We ran r2SCAN on Mg5InGa (P4/mmm) and found that its bare intraband plasma frequency ħω_p is 6.28 eV, its minimum unscreened plasma energy over polarizations is 6.18 eV, its lowest plasmon frequency is 11.61 eV, its plasmonic quality factor −ε_1/ε_2 at 633 nm is 1.0, its total solar absorptance of an opaque surface is 25 % and its visible light transmittance of a 10 nm film is 18 %.

When Ca2Ag7AuP4 (Pm) (-1.2% biaxial strain in the (001) plane) is calculated with LDA, the calculated band gap E_g is 0.0 eV.

We ran rMS-RPBEl on CdCaH2O2F2 (Pm) and found that its atomic volume is 13 Å³ per atom.

We ran r2SCAN on Y2Ni3AlGe4 (P-4m2) and found that its plasma frequency ω_p is 4.38 eV, its root-mean-square Fermi velocity is 5.86 ×10⁵ m/s, its resistivity–mean free path product (ρλ) is 16.0 ×10⁻¹⁶ Ω m², its minimum unscreened plasma frequency is 2.85 eV, its maximum Drude plasma frequency is 4.98 eV and its resistivity–mean free path product along the best axis is 12.8 ×10⁻¹⁶ Ω m².